[r2SCAN meta-GGA] CuInHfSe2S [Cmcm, No. 63]: EFG Vzz (Se) = 7.15 ×10²¹ V/m², ηQ(Se) = 0.23, EFG Vzz (S) = 1.68 ×10²¹ V/m², ηQ(S) = 0.87, magnitude of the S quadrupole coupling constant = 2.82 MHz, highest S NQR frequency = 1.58 MHz
[r²SCAN+rVV10] amorphous Sb38As22Te40 (remark: a learned potential made the glass): cv (harmonic, 100 K) = 0.177 J g⁻¹ K⁻¹, cv (harmonic, 150 K) = 0.198 J g⁻¹ K⁻¹, cv (harmonic, 200 K) = 0.207 J g⁻¹ K⁻¹, cv (harmonic, 250 K) = 0.211 J g⁻¹ K⁻¹, cv (harmonic, 300 K) = 0.213 J g⁻¹ K⁻¹, cv (harmonic, 400 K) = 0.216 J g⁻¹ K⁻¹
[r2SCAN meta-GGA] ordered Hf0.8Zr0.2Zn [P4/mmm, No. 123]: hafnium 5d density of states at the Fermi energy per eV per hafnium atom = 0.33, zirconium 4d density of states at the Fermi energy per eV per zirconium atom = 0.33, zinc 3d density of states at the Fermi energy per eV per zinc atom = 0.006
[r2SCAN meta-GGA] ordered ZnTe0.5Se0.5 [P-4m2, No. 115]: B0 = 57 GPa
[r²SCAN+rVV10] Fr2PaBr6 [Fm-3m, No. 225]: magnetic polarization J = 0.034 T
[r²SCAN+rVV10] PdGaF7 [P-1, No. 2]: density ρ = 4.95 g/cm³, energy relative to the most stable decomposition products = 14 meV per atom, cohesive energy per atom = 3.59 eV atom⁻¹
[PBEsol+SOC] YW2Si2C [P4/mmm, No. 123]: electronic density of states near the Fermi level (within about 0.2 eV) = 0.415 states/eV per atom
[r2SCAN meta-GGA] La2PtPdP2 [P-6m2], As substituting for P (next to 3 Pd), 1 in 8: electronic density of states near the Fermi level (within about 0.4 eV) = 0.335 states/eV per atom
[HSE06 hybrid DFT] molybdenum dioxydichloride, F incorporated on the O sublattice (site 2 of 2) in a sheet, 1 in 8: substitution energy E_sub = -0.92 eV
[r²SCAN+rVV10] La3Sb2Se [P-3m1, No. 164]: number of electrons in occupied 5d states per La atom = 2.0, EF-referenced center of mass of the occupied La 5d partial DOS = -2.82 eV, number of electrons in occupied 4f states per La atom = 0.2, EF-referenced center of mass of the occupied La 4f partial DOS = -1.97 eV, number of electrons in occupied 5s states per Sb atom = 1.5, EF-referenced center of mass of the occupied Sb 5s partial DOS = -9.06 eV
[band alignment in G0W0 (on r²SCAN's bands)] Ca2NdN2Cl(0001) [P-3m1, No. 164] (remark: about 1.7 eV less on a face of like energy; 4f levels left out): surface G0W0 ionization potential = 5.81 eV, G0W0 electron affinity of the most stable surface = 3.33 eV
[r2SCAN meta-GGA] CuAgAu2 [I4/mmm, No. 139]: free-carrier plasma energy without interband screening = 8.43 eV, negative of the ratio of the real to the imaginary part of the permittivity at 633 nm = 2.6, solar absorptance of an opaque sample = 20 %, T_lum (film thickness 10 nm) = 50 %, hyperbolic window width = 0.00 eV, mean interband ε″ (800–2500 nm) = 14
[r²SCAN+SOC] Ca2Si5N8 [Cc, No. 9], holes: peak τ-scaled power factor σS²/τ at 300 K = 10 ×10¹⁰ W/(m K² s), peak τ-scaled power factor σS²/τ at 600 K = 14 ×10¹⁰ W/(m K² s), peak τ-scaled power factor σS²/τ at 900 K = 16 ×10¹⁰ W/(m K² s)
[r²SCAN+rVV10] C14H14CoN2O8 [P-1]: EFG Vzz (N) = 4.81 ×10²¹ V/m², ηQ(N) = 0.29, magnitude of the N quadrupole coupling constant = 2.38 MHz, highest N NQR frequency = 1.96 MHz, EFG Vzz (Co) = -13.0 ×10²¹ V/m², ηQ(Co) = 0.65
[MN12-SX] Hf2NbSe2Te4 [P3m1], +4.5% biaxial strain in the (0001) plane: computed bandgap energy = 0.00 eV
[r²SCAN+rVV10] Ag(100) on SrZn2P2(0001) (remark: this method failed a lab check: work of separation): W_sep = 1.26 J/m2
[r2SCAN meta-GGA] SrPtRuO6 [P312, No. 149]: wavelength of the dip in reflectivity = 620 nm, reflectivity at the dip wavelength = 9 %
[r²SCAN+rVV10] amorphous Si0.63Ca0.37O0.815N0.543 (remark: a learned potential made the glass): high-frequency dielectric constant = 3.17, static dielectric constant (electronic + ionic) = 9.31
[r²SCAN+rVV10] amorphous Al0.54La0.46O1.39N0.073 (remark: a learned potential made the glass; this method failed its lab check; its conductivities tend to be low): Allen–Feldman (AF) thermal conductivity at T = 300 K = 0.764 W/m-K, thermal diffusivity at 300 K = 0.361 mm²/s
[r²SCAN+rVV10 with HSE06 band edges] K6Na3GaSb4 [P63/mmc, No. 194], Na-on-Ga antisite, in the growth that favours it most: E_form (EF at midgap) = 1.32 eV
[r²SCAN+rVV10] Mg2Ga2Se2S3 [P-3m1, No. 164]: bulk modulus divided by modulus of rigidity = 1.73, speed of longitudinal sound waves = 4.45 km/s, transverse elastic wave velocity vt = 2.54 km/s, average sound velocity = 2.83 km/s, ΘD = 303 K, lower limit of lattice thermal conductivity = 0.69 W/m-K
[r²SCAN+U] cobalt(III) phosphate [I-4, No. 82]: electron effective mass mn* (density of states) = 8.9 m0, Nc at 300 K = 6.7e+20 cm⁻³, energy of the next same-spin conduction band above the lowest conduction band = 0.88 eV, hole effective mass mp* = 4.2 m0, DOS effective mass m*_DOS (holes) = 4.3 m0, valence band effective density of states Nv at 300 K = 2.2e+20 cm⁻³
[r2SCAN meta-GGA] Rh4AgZn5 [P4/mmm]: rhodium 4d density of states at the Fermi energy per eV per rhodium atom = 0.57, silver 4d density of states at the Fermi energy per eV per silver atom = 0.027, zinc 3d density of states at the Fermi energy per eV per zinc atom = 0.015
[MACE-MPA-0 (machine-learned potential)] ordered In0.25Al0.75P0.25As0.75 [Pmm2, No. 25]: GH = 32.65 GPa, E_VRH = 85.70 GPa, isotropic Poisson ratio (VRH) = 0.312, calculated Vickers hardness (empirical relation) = 4.930 GPa, longitudinal sound velocity vl (polycrystalline) = 5.537 km/s, polycrystalline transverse sound velocity = 2.892 km/s